Simulation summary

| Crystal | Space group | Theory | Result |
|---|---|---|---|
| tetragonal NaAgSe | #129 | HSE | unit cell volume 132.2 Å³; number of formula units Z 2 |
| Y2HfZrO7 | Cm | MACE-MPA-0 (machine-learned potential) | volume of the conventional unit cell 368.6 Å³; number of formula units Z 2 |
| tetragonal YRuOsSb | #129 | r2SCAN+rVV10 | volume of the conventional unit cell 140.2 Å³; number of formula units Z 2 |
| YPd5Te | P4/mmm | r²SCAN | cell volume (Z = 1) 128.2 Å³; volume per atom 18.32 Å³ |
| NaSn2P3 | Cmc21 | r²SCAN | conventional cell volume 649.9 Å³; number of formula units Z 4 |
| monoclinic KLa2Ga3Ge5As4O2 | #11 | HSE | unit-cell volume (Z = 2) 774.5 Å³ |
| trigonal TiMoN2 | #156 | SevenNet-l3i5 (machine-learned potential) | unit cell volume 48.66 Å³; number of atoms in the cell 4 |
| cubic DyHfHg2 | #225 | r²SCAN | unit cell volume (Z = 4) 365.3 Å³ |
| Sr2Ag2ZrSe4S | Cm | HSE | volume of the conventional unit cell 499.0 Å³; number of formula units Z 2; volume per atom 24.95 Å³ |
| monoclinic Pb4(BO3)2(SO4) | #14 | r2SCAN+D3 | conventional cell volume 984.0 Å³; number of formula units Z 4; volume per atom 14.47 Å³ |
| Cs6ZnSnSe6 | Cm | PET-OMat-S+D3(BJ) (machine-learned potential) | cell volume (28 atoms) 1127 Å³ |
| VW2 | I4/mmm | HSE | cell volume V 88.74 Å³; number of formula units Z 2 |
| trigonal Si2CGe | #156 | r²SCAN | conventional cell volume 122.1 Å³; number of formula units Z 2 |
| CaZnAsCl | R-3m | LDA | unit cell volume (hexagonal axes) 512.8 Å³; number of formula units Z 6 |
| trigonal V4S5Se2Te | #156 | r2SCAN+D3(BJ) | cell volume 228.4 Å³; number of formula units Z 1; volume per atom 19.03 Å³ |
| orthorhombic Ca2Pt2Ge | #43 | r²SCAN | volume of the unit cell (Z = 8) 854.0 Å³; volume per atom 21.35 Å³ |